Formula  Space group  Method  Result
tetragonal Hf$_{3}$Si$_{2}$  P4/mbm  HSE06  unit cell volume (10 atoms) 180.6 Å³
Li4HfCO6  C2  PBEsol  unit cell volume (Z = 2) 256.9 Å³
tetragonal YSc$_{4}$Ir$_{5}$  P4/mmm  SevenNet-l3i5 (machine-learned potential)  unit-cell volume 175.7 Å³; number of formula units Z 1; volume per atom 17.57 Å³
orthorhombic SnScInSe$_{4}$  F222  PBEsol  unit cell volume 705.3 Å³; number of formula units Z 4; volume per atom 25.19 Å³
B2 TiRu  -  r2SCAN  unit cell volume 28.95 Å³; number of atoms in the cell 2; volume per atom 14.48 Å³
tetragonal Li$_{2}$CaGeO$_{4}$  I-42m  HSE06+D3  volume of the unit cell 166.1 Å³; number of atoms in the cell 16
CuPt-ordered InP$_{0.5}$As$_{0.5}$  R3m  SevenNet-l3i5 (machine-learned potential)  volume of the conventional unit cell (hexagonal axes) 336.4 Å³; number of atoms in the cell 12
orthorhombic HfVMn  Amm2  r2SCAN  unit cell volume (24 atoms) 379.4 Å³